First-principles data

CdIn2S4 (I-4), (100) surface / HSE06, with the vacuum from r²SCAN+rVV10 / surface HSE06 ionization potential: 7.68 eV / surface hybrid-functional (HSE06) electron affinity at the most stable facet: 5.09 eV
rhombohedral TlScSe2 (R-3m), (0001) surface / HSE06, with the vacuum from r²SCAN+rVV10 / surface HSE06 ionization potential: 3.37 eV / surface hybrid-functional (HSE06) electron affinity at the most stable facet: 2.47 eV
rhombohedral ScZnPO (R-3m), (10-14) surface / HSE06, with the vacuum from r²SCAN / surface HSE06 ionization potential: 4.86 eV / surface HSE06 electron affinity: 3.42 eV
orthorhombic Pb2HfO6 (Pbcn), (100) surface / HSE06, with the vacuum from r²SCAN+rVV10 / surface HSE06 ionization potential: 9.16 eV / surface HSE06 electron affinity: 6.80 eV